Calculated properties

Compound & Space group & System & Theory & Remark & Result \\
\hline
stannite Cu2CdSiTe4 & I-42m & - & Boltzmann equation in r2SCAN & - & κph anisotropy ratio (max/min, 300 K, r2SCAN-BTE) 1.28; lowest directional κL at 300 K (r2SCAN, phonon BTE) 4.12 W/m-K; r2SCAN BTE mode-averaged phonon linewidth normalized by frequency at 300 K 1.51 %; average lattice thermal conductivity at 300 K from the Boltzmann transport equation with r2SCAN 4.90 W/m-K \\
yttrium iridium aluminum germanide Y₂IrAl₇Ge₄ & P4̄2₁m & - & r²SCAN & - & product of resistivity and electron mean free path along the least favourable axis 113 ×10⁻¹⁶ Ω m² \\
V-Mo-Ru compound V₃Mo₂Ru & Cmmm & - & r²SCAN & - & volume per atom 14.0 Å³/atom \\
Ca-Ag-Al compound Ca₂Ag₃Al₅ & Ibam & - & r²SCAN & - & λ at the reflectance dip 460 nm; minimum reflectance of the dip 46 % \\
FeCoPI & Pmm2 & 2D sheet, 2 ML & rev-vdW-DF2 & - & density of states N(E) averaged over approximately EF ± 0.2 eV 0.621 states/eV per atom \\
Ag3NO3Se & R3c & Co substituting for Ag, 1 in 12 & PBEsol+DMFT & - & largest persistent d-electron local moment in the paramagnet 2.877 Bohr magnetons; maximum instantaneous local moment of a d shell 2.916 Bohr magnetons \\
praseodymium cuprate & Cmce & - & r2SCAN+U & - & average Bader charge of Pr 2.17 e; average Bader charge of Cu 1.15 e; average Bader charge of O -1.37 e \\
Yb2MgS4 & Fd-3m & - & r²SCAN & - & energy above the convex hull 57 meV per atom; atomization energy per atom 4.42 eV atom⁻¹; mass density 4.96 g/cc; ΔEf with SOC -1.943 eV atom⁻¹ \\
Sc3Ni4Zn & R-3m & - & r²SCAN & - & minimum scandium–nickel bond distance d_min 2.56 Å; minimum nickel–zinc bond distance d_min 2.63 Å \\
gadolinium calcium oxyborate & Cm & - & r2SCAN and HSE06 & signs depend on the cell's orientation & piezoelectric strain constant d31 2.8 pC/N; piezoelectric strain constant d32 3.2 pC/N; piezoelectric strain constant d33 -3.5 pC/N; piezoelectric strain constant d35 -0.7 pC/N \\
magnesium acetylide & P4₂/mnm & Br_Mg, 1 out of 16 & GAM & - & total spin magnetic moment of the cell 1 Bohr magnetons; largest single-site spin moment (m_max) 0.311 Bohr magnetons \\
Cs3As & P63cm & - & r2SCAN+rVV10 & - & As-site Vzz -1.66 ×10²¹ V/m²; arsenic electric field gradient (EFG) asymmetry parameter 0.67; As NQCC (absolute value) 12.5 MHz; maximum arsenic nuclear quadrupole resonance (NQR) frequency 6.68 MHz \\
Ba-Ag-Al compound Ba₂AgAl & R3m & - & r2SCAN+rVV10 & - & volume-normalized absorption cross section of a small nanosphere in water (400–700 nm) 50 μm²/μm³; volume-normalized absorption cross section of a small nanosphere in water (700–1350 nm) 6.7 μm²/μm³ \\
C₉H₁₀N₄O₂S & P1̄ & - & r2SCAN+rVV10 & - & electron effective mass me* at 4° to [11̄1] 4.0 m₀; electron effective mass me* at 5° to [11̄1̄] 20 m₀; electron effective mass me* at 20° to [111̄] 34 m₀ \\
Sc-Ir-Ga compound ScIr₂Ga & P4/mmm & - & r²SCAN & - & theoretical SOC-corrected band gap 0.00 eV \\
Ni-Pd-In compound NiPdIn₂ & P4/mmm & - & r²SCAN & - & heat of formation -0.34 eV atom⁻¹ \\